DFT results

Compound, Space group, System, Theory, Remark, Result
hexagonal Hf4C2SbTe, P-6m2, -, r2SCAN meta-GGA, -, field gradient Vzz (Te) 15.2 ×10²¹ V/m²; field gradient's asymmetry (Te) 0.00
amorphous Si5Te49Se46, -, -, r²SCAN+rVV10, a learned potential made the glass; this method failed its lab check; its conductivities tend to be low, Allen-Feldman thermal conductivity (600 K) 0.133 W/(m K)
suredaite (SnPbS3), -, -, HSE06 + spin-orbit coupling, -, undoped conductivity over relaxation time (900 K) 0.00077 ×10¹⁸ per Ω m s
cubic intermetallic Hf6Pd7Ga16, Fm-3m, -, r2SCAN meta-GGA, -, interband ε2 (0.5 eV) 47; interband ε2 (0.75 eV) 32; interband ε2 (1 eV) 29; interband ε2 (1.25 eV) 35; interband ε2 (1.5 eV) 32; interband ε2 (2 eV) 26
amorphous SiO2/largely crystalline HfO2 with a mixed oxide layer of 50% W and 50% Zr at 10.9×10¹⁴ cations/cm², -, -, r2SCAN meta-GGA, a learned potential made the glass; this method failed its lab check, threshold shift -0.160 V; added thickness 5.216 Å; energy per cation from its crystalline oxide 0.309 eV
orthorhombic CoGeTe(001) slab, Pbca, terminated by Te over Co, r2SCAN meta-GGA, -, outer atoms move out from slab middle (Te) 0.06 Å
Sc2Mg3Ru, P4/mmm, -, r2SCAN meta-GGA, -, absorption of a small sphere in water (400 to 700 nm) 17 μm²/μm³; absorption of a small sphere in water (700 to 1350 nm) 3.7 μm²/μm³
tetragonal RhRb4AsCl12, P4/mmm, -, r²SCAN+rVV10, -, field gradient Vzz (As) -0.10 ×10²¹ V/m²; field gradient's asymmetry (As) 0.00; quadrupole coupling size (As) 0.717 MHz; highest NQR line (As) 0.359 MHz
HfTi2N2, Immm, at 7.5 GPa, vdW-DF3-opt2, -, density of states within about 0.2 eV of the Fermi level 0.398 states/eV per atom
monoclinic intermetallic La3CoZn, C2/m, -, r2SCAN meta-GGA, -, plasma frequency 2.16 eV; rms Fermi velocity 2.69 ×10⁵ m/s; resistivity times mean free path 30.5 ×10⁻¹⁶ Ω m²; lowest plasma frequency 1.85 eV; highest plasma frequency 2.34 eV; resistivity times mean free path along best axis 27.1 ×10⁻¹⁶ Ω m²
Suzuki-type CoLi6Cl8, -, -, r²SCAN+U, -, mean spins with what they induce (Co) 3 μB
triclinic C26H26O2N10S14(012) slab, P-1, -, r²SCAN+rVV10, -, surface energy 0.16 J/m2